DFT results

lead bismuth oxyiodide in I4mm was studied in HSE06, with r2SCAN's spin-orbit correction, where its calculated bandgap of the photodiode absorber equals 2.05 eV.